Crystal, Space group, Case, Method, Remark, Formation energy for EF in the middle of the band gap [eV]
Ba2MgGa2P4, C2/m, "O on P's site, site 4i at 0.48 0 0.23, in the growth that favours it most", r2SCAN with HSE06 band edges, -, 1.69
tetragonal zircon BiVO₄, "I4₁/amd, No. 141", "F(O) center, optimal growth conditions for forming the defect", r2SCAN with HSE06 band edges, further charges may be stable, 0.01